{"formula": "ZnCdS2", "sg": "P-4m2", "xc": "PW91", "unit cell volume [Å³]": 91.98, "number of formula units Z": 1}
{"formula": "SbGa3N2AsP", "sg": "Cm", "xc": "MACE-MPA-0 (machine-learned potential)", "cell volume V [Å³]": 287.9, "number of atoms in the cell": 16}
{"formula": "Ni2CoMn", "sg": "Pmmm", "xc": "MACE-MPA-0 (machine-learned potential)", "unit cell volume (4 atoms) [Å³]": 45.79}
{"formula": "NdBN2", "sg": "P21", "xc": "r2SCAN+rVV10", "unit cell volume (8 atoms) [Å³]": 98.96, "volume per atom [Å³]": 12.37}
{"formula": "BaBr2·2H2O", "sg": "P4/nmm", "xc": "DFT-r2SCAN", "unit-cell volume [Å³]": 290.7, "number of formula units Z": 2}
{"formula": "Cu10Mn3S8", "sg": "Cc", "xc": "DFT-r2SCAN", "conventional cell volume [Å³]": 1387, "number of atoms in the cell": 84}
{"formula": "In2PI", "sg": "R3m", "xc": "PBE+D3(BJ)", "cell volume V (hexagonal axes) [Å³]": 401.8, "number of formula units Z": 3}
{"formula": "Zn3S2Se", "sg": "P3m1", "xc": "DFT-PBEsol", "volume of the conventional unit cell (Z = 1) [Å³]": 121.6, "volume per atom [Å³]": 20.26}
{"formula": "Ca2MgNBi", "sg": "P4/mmm", "xc": "vdW-DF", "unit cell volume [Å³]": 112.1, "number of atoms in the cell": 5}
{"formula": "perovskite CoGdO3", "xc": "DFT-PBE", "volume of the unit cell [Å³]": 214.8, "number of formula units Z": 4}
{"formula": "IrP2O5", "sg": "P1", "xc": "r2SCAN+rVV10", "unit cell volume [Å³]": 1018, "number of atoms in the cell": 80, "volume per atom [Å³]": 12.72}
{"formula": "SrRaSb", "sg": "I4/mmm", "xc": "DFT-PBEsol", "conventional cell volume [Å³]": 490.0, "number of formula units Z": 4}
{"formula": "Ba2As2O7", "sg": "C2/m", "xc": "DFT-r2SCAN", "cell volume (22 atoms) [Å³]": 405.5}
{"formula": "Zn4RhTi5", "sg": "P4/mmm", "xc": "DFT-r2SCAN", "unit cell volume [Å³]": 151.2, "number of formula units Z": 1, "volume per atom [Å³]": 15.12}
{"formula": "ordered Cd0.25Zn0.75Se", "sg": "Amm2", "xc": "Stillinger-Weber (force field)", "unit-cell volume (16 atoms) [Å³]": 382.4}
{"formula": "Cd3MgSi4P8", "sg": "C2", "xc": "HSEsol", "cell volume [Å³]": 662.1, "number of formula units Z": 2}
{"formula": "CuBiO2", "sg": "P4mm", "xc": "PBE+D4+U", "volume of the unit cell [Å³]": 55.92, "number of atoms in the cell": 4}
{"formula": "Al4Ni3Cu", "sg": "Cmmm", "xc": "DFT-PBEsol", "conventional cell volume (16 atoms) [Å³]": 191.7, "volume per atom [Å³]": 11.98}
{"formula": "Sb", "sg": "Fm-3m", "xc": "SCAN", "unit cell volume [Å³]": 106.4, "number of atoms in the cell": 4}
{"formula": "PtS2", "sg": "P-3m1", "xc": "rev-vdW-DF2", "conventional cell volume (3 atoms) [Å³]": 55.73}
{"formula": "KAuPo", "sg": "P63/mmc", "xc": "DFT-r2SCAN", "unit cell volume (Z = 2) [Å³]": 202.5}
{"formula": "Al2Ga3TlAs6", "sg": "P3m1", "xc": "HISS", "unit cell volume [Å³]": 283.1, "number of atoms in the cell": 12, "volume per atom [Å³]": 23.59}
{"formula": "In6P5As", "sg": "Cm", "xc": "DFT-PBEsol", "unit cell volume (Z = 2) [Å³]": 618.7, "volume per atom [Å³]": 25.78}
{"formula": "In4AuLiSr2", "sg": "Amm2", "xc": "DFT-r2SCAN", "unit-cell volume (16 atoms) [Å³]": 415.4}
{"formula": "AgZr2Mg", "sg": "P4mm", "xc": "DFT-r2SCAN", "volume of the conventional unit cell (Z = 1) [Å³]": 84.96}
{"formula": "NbNaCs2Se4", "sg": "I-42m", "xc": "AM05", "volume of the unit cell [Å³]": 572.3, "number of formula units Z": 2}
{"formula": "HfNiAs2", "sg": "P-6m2", "xc": "r2SCAN+rVV10", "unit-cell volume (8 atoms) [Å³]": 134.2}
{"formula": "AuAgPd2", "sg": "P4/mmm", "xc": "DFT-r2SCAN", "unit cell volume [Å³]": 64.32, "number of formula units Z": 1}
{"formula": "NbAs2", "sg": "C2/m", "xc": "DFT-PBEsol", "volume of the unit cell (12 atoms) [Å³]": 212.4}
{"formula": "AlB5As6", "sg": "Amm2", "xc": "PBE+D3(BJ)", "unit cell volume [Å³]": 446.7, "number of formula units Z": 2}
{"formula": "PbCaSr", "sg": "Pnma", "xc": "DFT-r2SCAN", "volume of the unit cell [Å³]": 428.6, "number of atoms in the cell": 12, "volume per atom [Å³]": 35.72}
{"formula": "MnFe14Co", "sg": "Cmmm", "xc": "MEAM (force field)", "unit cell volume (32 atoms) [Å³]": 375.3, "volume per atom [Å³]": 11.73}